DFT results

Crystal, Symmetry, Case, Theory, Remark, Result
"hexagonal MnSb(10-10) on cubic NaBr(100), fit 2", -, -, r2SCAN+rVV10, this method failed a lab check: work of separation, work of separation 0.168 J/m^2
CuAsF5, P-1, -, r2SCAN+rVV10, -, ΔH_f -2.07 eV/atom
TiMnCo2Ir2Al2, P-4m2, -, r²SCAN, "metallic, and in good metals electrons carry most of the heat", Pugh's ductility index (B/G) 1.93; P-wave velocity V_P 5.78 km/s; transverse elastic wave velocity v_t 3.20 km/s; mean sound speed 3.56 km/s; T_Debye 450 K; minimum lattice thermal conductivity κ_min 1.2 W/m·K
Sc-Ni-Zn compound Sc2Ni2Zn, P4/m, "(130) face, NM calculation", r²SCAN, -, surface energy γ 1.54 J/m^2